Calculated properties

Calculations on Ni<sub>3</sub>AuSi<sub>6</sub> (R-3m, #166) with r²SCAN yield a conventional cell volume (hexagonal axes) of 409.5 Å³ and a number of atoms in the cell of 30.

With PBE, we obtain for Ce2O2Te (I4/mmm) a conventional cell volume (Z = 2) of 211.0 Å³.

Calculations on ZnNi<sub>5</sub> (Cmmm, #65) with PET-OMat-S (machine-learned potential) yield a unit-cell volume of 133.6 Å³, a number of atoms in the cell of 12 and a volume per atom of 11.14 Å³.

Calculations on Heusler HfNi<sub>2</sub>Al (Fm-3m, #225) with PBEsol yield a unit cell volume (16 atoms) of 217.8 Å³.

With PBE, we obtain for Y2Zr5O13 (P1) a cell volume (20 atoms) of 244.6 Å³.

Calculations on Dy<sub>2</sub>Rh<sub>2</sub>CdBi<sub>2</sub> (P-4m2, #115) with PBEsol yield a conventional cell volume of 153.7 Å³ and a number of formula units Z of 1.

Calculations on V2O5 (P21/c) with SevenNet-l3i5+D3(BJ) (machine-learned potential) yield a volume of the unit cell (Z = 2) of 210.0 Å³.

Calculations on V<sub>2</sub>CSb (P6<sub>3</sub>/mmc, #194) with HSE06 yield a conventional cell volume (8 atoms) of 106.4 Å³.

Calculations on Rb2KNbO8 (I-42m) with MACE-MPA-0 (machine-learned potential) yield a unit cell volume of 415.9 Å³ and a number of formula units Z of 2.

With r2SCAN+U, we obtain for zircon-type DyCrO<sub>4</sub> a unit cell volume of 314.6 Å³ and a number of atoms in the cell of 24.

With r²SCAN, we obtain for BaRh<sub>4</sub>B<sub>4</sub> (P4<sub>2</sub>/n, #86) a volume of the unit cell of 237.4 Å³ and a number of formula units Z of 2.

Calculations on In2S (P-3m1) with SCAN+rVV10 yield a cell volume V (Z = 1) of 75.25 Å³.

With r²SCAN, we obtain for LaTbNi<sub>2</sub>Si<sub>4</sub> (Amm2, #38) a unit cell volume of 273.0 Å³ and a number of atoms in the cell of 16.

Calculations on CuRhS<sub>2</sub> (P-3m1, #164) with PBEsol yield a cell volume V (Z = 1) of 58.45 Å³.

Calculations on Ba<sub>2</sub>AlNbO<sub>6</sub> (Fm-3m, #225) with vdW-DF2 yield a unit-cell volume (40 atoms) of 542.5 Å³ and a volume per atom of 13.56 Å³.

With PBEsol, we obtain for Cs<sub>2</sub>PdTe<sub>2</sub> (Immm, #71) a unit cell volume of 370.6 Å³, a number of atoms in the cell of 10 and a volume per atom of 37.06 Å³.